| compound | symmetry | theory | result |
|---|---|---|---|
| intermetallic Mn5CoPt2 | I4/mmm | SevenNet-l3i5 (machine-learned potential) | volume of the unit cell (16 atoms) 199.5 Å³ |
| KHf2Ni2BiSb2 | P3m1 | r²SCAN | unit cell volume (Z = 1) 195.0 Å³ |
| ordered Cd0.75Hg0.25S | P3m1 | Stillinger-Weber (force field) | cell volume V (8 atoms) 199.3 Å³; volume per atom 24.91 Å³ |
| intermetallic MoCo3 | I4/mmm | SevenNet-0 (machine-learned potential) | cell volume V 93.32 Å³; number of atoms in the cell 8; volume per atom 11.67 Å³ |
| In3GeO6 | Ia-3 | r²SCAN+rVV10 | cell volume V 994.4 Å³; number of atoms in the cell 80 |
| HfTiSSe3 | P3m1 | PBE+D3(BJ) | unit-cell volume 130.2 Å³; number of formula units Z 1 |
| RbOs(BO3)2 | R-3 | r²SCAN | unit cell volume (hexagonal axes) 397.8 Å³; number of atoms in the cell 30 |
| CsMgBr3 | P63/mmc | HSE06 | unit cell volume 342.3 Å³; number of formula units Z 2 |
| WGe2 | P6222 | MS0 | unit-cell volume 133.8 Å³; number of formula units Z 3; volume per atom 14.86 Å³ |
| titanium vanadium molybdenum nitride TiV2MoN4 | P3m1 | r²SCAN | conventional cell volume (Z = 1) 73.48 Å³; volume per atom 9.185 Å³ |
| barium titanium cobalt oxide Ba4TiCoO8 | Cmmm | PBEsol | unit cell volume (28 atoms) 403.1 Å³ |
| bismuth zirconium oxide Bi2ZrO5 | Cmc2_1 | PBEsol | cell volume (Z = 4) 517.0 Å³; volume per atom 16.16 Å³ |